Simulation summary

Al6C3N2 (R-3m), P on C's site, site 6c at 0 0 0.13, in the growth that favours it most
functional: r2SCAN with HSE06 band edges
remark: further charges may be stable
defect formation energy at the valence band maximum (q = +1): 1.50 eV

rock salt LaP (Fm-3m), C<sub>P</sub>, in the growth that favours it most
functional: r2SCAN+rVV10 with HSE06 band edges
remark: further charges may be stable
defect formation energy at the valence band maximum (q = +3): 1.83 eV
defect formation energy at the valence band maximum (q = +2): 1.85 eV
defect formation energy at the valence band maximum (q = 0): 1.78 eV
defect formation energy at the valence band maximum (q = -1): 2.06 eV

tetragonal KHF<sub>2</sub>, Cu<sub>i</sub>, in the growth that favours it most
functional: r2SCAN with HSE06 band edges
defect formation energy at the valence band maximum (q = +3): -5.69 eV
defect formation energy at the valence band maximum (q = +2): -5.81 eV
defect formation energy at the valence band maximum (q = +1): -2.33 eV
defect formation energy at the valence band maximum (q = 0): 4.94 eV
defect formation energy at the valence band maximum (q = -1): 12.29 eV

BiSiTe<sub>3</sub> (R-3), H<sub>i</sub>, in the growth that favours it most
functional: r2SCAN+rVV10 with HSE06 band edges
defect formation energy at the valence band maximum (q = +1): 1.28 eV
defect formation energy at the valence band maximum (q = -1): 2.11 eV

pyrochlore Y<sub>2</sub>Ge<sub>2</sub>O<sub>7</sub> (Fd-3m), Mg<sub>Y</sub>, in the growth that favours it most
functional: r2SCAN with HSE06 band edges
remark: further charges may be stable
defect formation energy at the valence band maximum (q = +1): 2.03 eV
defect formation energy at the valence band maximum (q = 0): 1.53 eV
defect formation energy at the valence band maximum (q = -1): 2.72 eV

K<sub>4</sub>Na<sub>2</sub>Si<sub>6</sub>O<sub>15</sub> (C2/c), V<sub>Na</sub>, in the growth that favours it most
functional: r2SCAN with HSE06 band edges
defect formation energy at the valence band maximum (q = 0): 2.74 eV
defect formation energy at the valence band maximum (q = -1): 3.98 eV

yttrium gallium garnet (Y<sub>3</sub>Ga<sub>5</sub>O<sub>12</sub>), Ga<sub>Y</sub>, in the growth that favours it most
functional: r2SCAN with HSE06 band edges
remark: further charges may be stable
defect formation energy at the valence band maximum (q = 0): 1.82 eV
defect formation energy at the valence band maximum (q = -1): 6.66 eV
defect formation energy at the valence band maximum (q = -2): 11.23 eV

CaGa<sub>2</sub>As<sub>2</sub> (R-3m), Si<sub>As</sub>, in the growth that favours it most
functional: r2SCAN with HSE06 band edges
defect formation energy at the valence band maximum (q = 0): 0.07 eV
defect formation energy at the valence band maximum (q = -1): 0.07 eV

K<sub>3</sub>Ag<sub>3</sub>As<sub>2</sub> (R-3m), H<sub>i</sub>, in the growth that favours it most
functional: r2SCAN+rVV10 with HSE06 band edges
defect formation energy at the valence band maximum (q = +1): 0.59 eV
defect formation energy at the valence band maximum (q = 0): 1.93 eV
defect formation energy at the valence band maximum (q = -1): 2.99 eV

pseudowollastonite (CaSiO<sub>3</sub>) (C2/c), P<sub>Si</sub>, site 8f at 0.21 0.46 0.12, in the growth that favours it most
functional: r2SCAN with HSE06 band edges
defect formation energy at the valence band maximum (q = +1): -3.16 eV
defect formation energy at the valence band maximum (q = -1): 6.38 eV

cubic ZnIn<sub>2</sub>S<sub>4</sub>, N<sub>S</sub>, in the growth that favours it most
functional: r2SCAN with HSE06 band edges
defect formation energy at the valence band maximum (q = +3): 1.27 eV
defect formation energy at the valence band maximum (q = +2): 1.96 eV
defect formation energy at the valence band maximum (q = -1): 4.06 eV

baddeleyite-type HfO<sub>2</sub>, Ta<sub>i</sub>, in the growth that favours it most
functional: r2SCAN with HSE06 band edges
defect formation energy at the valence band maximum (q = +5): -10.21 eV
defect formation energy at the valence band maximum (q = +4): -8.07 eV
defect formation energy at the valence band maximum (q = +3): -5.10 eV
defect formation energy at the valence band maximum (q = +2): -1.87 eV
defect formation energy at the valence band maximum (q = +1): 2.23 eV
defect formation energy at the valence band maximum (q = 0): 6.62 eV

Sr<sub>2</sub>CaBN<sub>3</sub> (P4/mmm), V<sub>Sr</sub>, in the growth that favours it most
functional: r2SCAN with HSE06 band edges
remark: further charges may be stable
defect formation energy at the valence band maximum (q = -1): 3.54 eV
defect formation energy at the valence band maximum (q = -2): 3.78 eV

LaAsO<sub>4</sub> (I4<sub>1</sub>/a), As<sub>i</sub>, in the growth that favours it most
functional: r2SCAN with HSE06 band edges
defect formation energy at the valence band maximum (q = -1): 8.96 eV
defect formation energy at the valence band maximum (q = -2): 14.20 eV
defect formation energy at the valence band maximum (q = -3): 18.07 eV

diamond cubic Si (Fd-3m), Ba on Si's site, in the growth that favours it most
functional: r2SCAN with HSE06 band edges
defect formation energy at the valence band maximum (q = +2): 4.20 eV
defect formation energy at the valence band maximum (q = +1): 4.23 eV
defect formation energy at the valence band maximum (q = 0): 4.65 eV
defect formation energy at the valence band maximum (q = -1): 5.63 eV
defect formation energy at the valence band maximum (q = -2): 7.00 eV

PdTiO<sub>4</sub> (I4<sub>1</sub>md), H<sub>i</sub>, in equilibrium with the phases into which the crystal would decompose
functional: r2SCAN with HSE06 band edges
remark: further charges may be stable
defect formation energy at the valence band maximum (q = +1): -1.17 eV